DFT results

monoclinic SnAg (space group P21/m)
functional: r2SCAN
mean distance from the Ag site to its 8 nearest neighbours: 2.949 Å